| crystal | theory | remark | ion-clamped dielectric constant | ε_static |
|---|---|---|---|---|
| melt-quenched amorphous Ta₀.₆₅Sc₀.₃₅Ox | r2SCAN+rVV10 | a learned potential made the glass | 4.37 | 20.6 |
| melt-quenched amorphous silicon calcium oxynitride (Si₀.₈₃Ca₀.₁₇O₁.₆₉₆N₀.₀₈₉) | r2SCAN+rVV10 | a learned potential made the glass | 2.39 | 5.50 |
| melt-quenched amorphous Al₀.₈₉Si₀.₁₁Ox | r2SCAN+rVV10 | a learned potential made the glass | 2.71 | 7.32 |
| melt-quenched amorphous aluminum yttrium oxynitride (Al₀.₅₃Y₀.₄₇O₀.₇₆₆N₀.₄₉) | r2SCAN+rVV10 | a learned potential made the glass | 4.19 | 15.4 |